DFT (r2SCAN) gives ZrLa6O12 [R-3, #148] a Curie point of 180 K, a mean-field estimate of the ordering temperature of 310 K, a Curie-Weiss temperature θ_CW of 310 K and a total magnon bandwidth W_mag of 1040 meV.